Calculated properties

According to r2SCAN+rVV10, orthorhombic Sr$_{2}$ZnAs$_{2}$ (Ibam) (at a temperature of 600 K) has a lattice thermal conductivity (κ$_{l}$) along [100] of 1.1 W/mK, a lattice thermal conductivity along [010] of 1.0 W/mK and a c-axis phonon thermal conductivity k$_{ph}$ of 1.3 W/mK.
At the HSE06 level, interstitial Nb in LaNbO4 (I41/a) shows a (2+/+) CTL above the VBM of 3.49 eV, a (2+/+) CTL below the CBM of 2.29 eV, a (+/0) CTL above the VBM of 4.41 eV, a (+/0) CTL below the CBM of 1.36 eV, a (0/-) CTL above the VBM of 4.67 eV and a (0/-) CTL below the CBM of 1.10 eV.
At the r2SCAN level, tetragonal Ni$_{2}$Pt$_{9}$Au (P4/mmm) shows a highest spin moment in any atom-centred sphere of 1.10 Bohr magnetons.
At the HSE06+D3 level, rhombohedral Pb$_{3}$Bi$_{2}$Te$_{2}$Se$_{4}$ (R$\bar{3}$m) shows a calculated minimum direct energy gap of 0.50 eV, a crystal density of 8.35 g cm⁻³ and an energy relative to competing phases of 0 meV atom⁻¹.
At the r2SCAN+rVV10 with HSE06 band edges level, a Cr$_{5}$B$_{3}$(001)/tetragonal ZrO$_{2}$(100) stack (remark: this method failed a lab check: a barrier's change between two metals on one substrate) shows an electron injection barrier of 1.47 eV and a hole injection barrier of 4.22 eV.
At the r2SCAN+rVV10 level, Rb2HgCl4 (P21/m) shows a shortest Hg–Cl distance of 2.47 Å and a shortest Rb–Cl distance of 3.25 Å.
According to PBEsol, hexagonal MgNi$_{3}$Si$_{2}$ (P6$_{3}$/mmc) has a ρ$_{ph}$(300 K) along the most conductive axis of 7.64 μΩ·cm, a ratio of the resistivity along the least conductive direction to that along the most conductive of 2.71, an electron-phonon resistivity at 77 K in the Ziman approximation of 1.28 μΩ·cm, a temperature coefficient of the phonon-limited resistivity at room temperature of 0.380 % per K, an electron momentum relaxation time at room temperature (Drude model) of 16.1 fs and a ħω_p (PBEsol) of 5.60 eV.
At the r2SCAN+U level, Tl2CaNiF6 (Fm-3m) shows a m$_{e}$* (DOS) of 1.1 m_0, an effective DOS N$_{c}$ (T = 300 K) of 2.9e+19 cm^-3, an energy difference from the first conduction band to the next with the same spin of 0.70 eV, a hole eff. mass of 4.9 m_0, a hole density-of-states effective mass of 9.9 m_0 and a N$_{v}$ at room temperature of 7.8e+20 cm^-3.
At the PBEsol level, cubic VRuCoGa (F$\bar{4}$3m) shows a mean atomic volume of 12.4 Å³/atom.
According to r2SCAN shifted to the HSE06 gap, monoclinic Li$_{2}$PbO$_{3}$ (C2/c) has a calculated absorption onset energy minus bandgap of 0.55 eV, an absorption threshold for vertical transitions at α = 10 μm⁻¹ of 3.21 eV, a direct absorption coefficient at 589 nm of 0.00 per μm and a limiting efficiency of a 0.5-micrometre-thick solar cell based on the direct absorption spectrum of 5.5 %.
According to r2SCAN, tetragonal Ba$_{2}$ScCl$_{7}$ (P4$_{2}$/m) has a formation enthalpy of -2.69 eV/atom.
According to vdW-DF, neutral $\mathrm{Ti_{Ag}}$ in trigonal Ti$_{2}$AgAl$_{3}$ (P3m1) (24-atom host supercell) has an electronic density of states near the Fermi level (within about 0.4 eV) of 0.793 states/eV per atom.
According to r2SCAN+rVV10, K2LiCdBr5 (Cmc21) has an electric field gradient V$_{zz}$ at Li of 0.102 ×10²¹ V/m², a quadrupole asymmetry parameter for lithium of 0.64, a size of the Li NMR quadrupolar coupling C$_{Q}$ of 0.098 MHz, a highest Li NQR frequency of 0.052 MHz, an electric field gradient V$_{zz}$ at Cd of -5.95 ×10²¹ V/m² and a quadrupole asymmetry parameter for cadmium of 0.53.
At the r2SCAN level, tetragonal Be$_{4}$Al (I4/m) shows a calculated VBM–CBM gap of 0.00 eV.
At the optB88-vdW level, Hf2Zr2CN3 (P4mm) shows an electronic density of states near the Fermi level (within about 0.2 eV) of 0.299 states/eV per atom.
At the r2SCAN level, PtBe5 (F-43m) shows an electronic dielectric constant of 20.3, an ionic dielectric constant ε$_{ion}$ of 11.0, a refr. index of 4.50, a birefringence of 0.000, an electronic zero-frequency reflectivity R(0) of 0.405 and an electronic dipole polarizability of 10.9 Å³ per formula unit.